With r2SCAN+rVV10, we obtain for triclinic C$_{22}$H$_{34}$MnN$_6$O$_{12}$ [P$\bar{1}$] a hole density of states mass of 7.9 m_e, an effective density of valence states at 300 K of 5.6e+20 per cm³, a distance to the next valence band of its spin of 0.34 eV and a distance to the valence top of the other spin of 1.72 eV.
Calculations on triclinic Zn$_2$(BO$_3$)(OH)·H$_2$O [P1] with r2SCAN+rVV10 yield a hole density of states mass of 4.6 m_e, an effective density of valence states at 300 K of 2.4e+20 per cm³ and a distance to the next valence band of 0.24 eV.
Calculations on MgHSe [C2/m] with r2SCAN+rVV10 yield a hole density of states mass of 6.6 m_e, an effective density of valence states at 300 K of 4.2e+20 per cm³ and a distance to the next valence band of 0.28 eV.